Calculated properties

| compound | space group | case | method | remark | result |
|---|---|---|---|---|---|
| MnCoLi₃O₆ | C2 | - | r2SCAN+U | - | Co magnetic moment -1.53 Bohr magnetons; Mn magnetic moment 2.55 Bohr magnetons |
| SnAgMg | F4̄3m | - | r2SCAN meta-GGA | - | electronic density of states N(EF) with SO coupling 0.34 per eV per atom |
| barium zinc fluoride | Cmc2₁ | structure relaxed with r2SCAN+rVV10 | r2SCAN meta-GGA | - | electronic part of the relative permittivity (εel) 2.43 |
| K3DyAs2S8 | C2/c | - | r2SCAN+rVV10 | - | principal EFG component Vzz at the As site -4.02 ×10²¹ V/m²; EFG asymmetry parameter η at the As site 0.11; magnitude of the As quadrupole coupling constant 30.2 MHz; As NQR frequency ν_NQR (highest line) 15.1 MHz |
| Sr2BiSbO6 | R-3 | at 2 GPa | evGW0@r2SCAN | - | calculated energy band gap 3.83 eV |
| K5H3F2 | C2/m | - | r2SCAN meta-GGA | - | electron effective mass m* 1.00 m₀ |
| amorphous B-Zn-Si-O (cation ratio B:Zn:Si = 42:40:18) | - | - | r2SCAN+rVV10 | a learned potential made the glass; this method failed its lab check; its conductivities tend to be low | κ at 300 K in the Allen-Feldman model 0.644 W m⁻¹ K⁻¹; thermal diffusivity (300 K) 0.291 mm²/s |
| titanium diselenide | R3m | under an applied pressure of 0.5 GPa | TM | - | density of states within about 0.2 eV of the Fermi energy 0.548 states/eV per atom; avg. Fermi velocity vF 1.804 10⁵ m/s |
| Cu2ZnSiTe4 | I-42m | - | r2SCAN's bands fitted to HSE06's (with spin-orbit coupling) | - | E_CBM − E_VBM of the bands used (HSE06+SOC) 0.98 eV |
| Hf2ZrCo | Cmcm | - | r2SCAN+SOC | - | orbital moment of Co for a-axis magnetisation 0.034 Bohr magnetons; orbital moment μL of Co for spins parallel to the c axis 0.041 Bohr magnetons |
| AgRh₄La₂As₃ | C222 | substitutional Cu on the Rh site (CuRh) (site 2 of 3), 1 out of 12 | r2SCAN meta-GGA | - | density of states within about 0.4 eV of the Fermi energy 0.528 states/eV per atom |
| X2 phase yttrium orthosilicate | - | holes in the valence band | r2SCAN+SOC | - | thermoelectric power at 600 K and a carrier density of 1e+18 cm⁻³ 756 μV K⁻¹; thermoelectric power at 600 K and a carrier density of 1e+19 cm⁻³ 558 μV K⁻¹; thermoelectric power at 600 K and a carrier density of 1e+20 cm⁻³ 359 μV K⁻¹; thermoelectric power at 600 K and a carrier density of 1e+21 cm⁻³ 156 μV K⁻¹ |
| SnAu₂AgTe₄ | I4̄2m | - | r2SCAN+rVV10 | - | G-modulus 11.7 GPa; E 32.6 GPa; negative ratio of transverse to axial strain 0.40; D_calc 7.45 g/cc; incompressibility K 54.6 GPa; AU 1.3 |
| Cu₃ZrSi₂ | C2/m | - | r2SCAN meta-GGA | - | Im ε_inter at ħω = 0.5 eV 58; Im ε_inter at ħω = 0.75 eV 38; Im ε_inter at ħω = 1 eV 27; Im ε_inter at ħω = 1.25 eV 22; Im ε_inter at ħω = 1.5 eV 21; Im ε_inter at ħω = 2 eV 19 |
| amorphous Si80B20 oxynitride with 69% N | - | - | r2SCAN+rVV10 | a learned potential made the glass | harmonic cV at 100 K 0.183 J/(g K); harmonic cV at 150 K 0.336 J/(g K); harmonic cV at 200 K 0.479 J/(g K); harmonic cV at 250 K 0.606 J/(g K); harmonic cV at 300 K 0.716 J/(g K); harmonic cV at 400 K 0.885 J/(g K) |
| Ga₅InAs₆ | R3 | - | mBJ | - | electron effective mass m* 0.09 m₀ |